Crystal  Symmetry  Method  Density of states within about 0.4 eV of the Fermi level [states/eV per atom]  Spin polarisation near the Fermi level [%]  Largest spin moment on one atom [μB]
TiN  P-6m2  HSE06 hybrid DFT  0.127  1.65  0.778